crystal  space group  system  functional  remark  result  measured
cubic strontium dichloride  -  +2% equibiaxial strain in (001)  PBEsol  without LO-TO splitting  ω_max(Γ) 186 1/cm  -
Bi₂CsOTi₂  No. 123  -  r2SCAN+rVV10  the magnetic order is undecided  magnetization M 0.00 Bohr magnetons per atom  -
Sc2ReTc3  P63/mmc  -  r2SCAN  -  crystal density 9.36 g/cm³; energy relative to competing phases 6 meV/atom; cohesive energy (E_coh) 6.06 eV per atom; total DOS at the Fermi energy 0.94 per eV per atom  -
As₂Mg₂Zn  No. 115  -  PBE  -  heat of formation -0.41 eV per atom  -
AlB2-type VB2  P6/mmm  +6.75% shear strain between [0001] and [11-20]  PBEsol  -  resistivity ρ at 300 K 8.4 uOhm cm  unstrained VB2 (AlB2 type, P6/mmm): resistivity 23 μΩ cm
CsAg2TeCl  I4mm  -  r2SCAN  -  magnetization M 0.00 Bohr magnetons per atom  -
CaBiO3  R3  -  r2SCANh  -  heat of formation -1.96 eV per atom  -
BaCrO₂  No. 63  -  r2SCAN+U  -  crystal density 5.48 g/cm³; energy relative to competing phases 82 meV/atom  -